First-principles data

We ran r²SCAN+rVV10 on PdN$_2$F$_3$ (C2/m, monoclinic) and found that its mean Bader charge (Pd) is 1.61 e, its mean Bader charge (N) is 0.05 e and its mean Bader charge (F) is -0.57 e.
We ran r²SCAN with HSE06 band edges on a vacant O site in ZnTaO$_3$F (P$\bar{1}$, triclinic) (2i site at (0.24, 0.31, 0.5)) (remark: further charges may be stable) and found that its unpaired electrons (charge +2) is 0.00, its unpaired electrons (charge 0) is 0.00 and its unpaired electrons (charge -1) is 1.